Calculated properties

formula & symmetry & method & result \\
\hline
NaCl-type lanthanum mononitride & - & r²SCAN & cell volume 148.8 Å³; number of formula units Z 4; volume per atom 18.60 Å³ \\
KLiSbTl & R3m & WC & unit cell volume (hexagonal axes) 376.7 Å³; number of formula units Z 3 \\